{"compound": "MgInAlTe4", "space_group": "I-4", "method": "r2SCAN+rVV10", "unit cell volume [Å³]": 468.0, "number of atoms in the cell": 14}
{"compound": "Fe6Al5Ge", "space_group": "P2/m", "method": "DFT-r2SCAN", "unit cell volume (Z = 1) [Å³]": 154.1}
{"compound": "zinc-blende ScN", "method": "MACE-MPA-0 (machine-learned potential)", "unit cell volume [Å³]": 117.8, "number of formula units Z": 4, "volume per atom [Å³]": 14.73}
{"compound": "YNaSTe", "space_group": "R3m", "method": "DFT-PBEsol", "cell volume V (hexagonal axes) [Å³]": 323.1, "number of atoms in the cell": 12}